AlAsO4 (space group I-4, tetragonal)
functional: an optimally tuned hybrid (PBE-based)
tuned share of exact exchange at short range: 35.3 %
spread of the Wannier function that it's tuned on: 1.40 Å²

Im-3m Li(100) on I4/m Hf5Te4(110), fit 2
functional: r2SCAN+rVV10
work of separation: 0.915 J/m²
shortest distance across: 2.60 Å
contact potential: -0.413 eV

Au2AsPO8 (space group C2)
functional: HSE
calculated smallest direct gap: 3.623 eV

K4CdGa12Sb6P4 (space group I-43m, cubic), temperature: 300
functional: Boltzmann equation in r2SCAN
mean width of the phonons, as a share of their frequency, at 300 K by the Boltzmann equation in r2SCAN: 1.17 %

WRu3Si4 (space group R3, rhombohedral)
functional: GGA-PBEsol
lowest optical phonon at the zone centre (negative if imaginary): 138.3 cm⁻¹

CeAs (space group Fm-3m, cubic)
functional: r2SCAN+rVV10
reflectance (450 nm): 37 %
reflectance (550 nm): 37 %
reflectance (633 nm): 37 %
reflectance (650 nm): 36 %

CrSbBr6 (space group C2, monoclinic)
functional: r2SCAN+U+rVV10
formation energy: -0.8 eV/atom

CrRh2Te4 (space group C2/m, monoclinic), (1 0 0) slab, top layer a half-occupied layer of Cr, then 2 Te
functional: r²SCAN
tensile surface stress averaged over directions: 0.6 N/m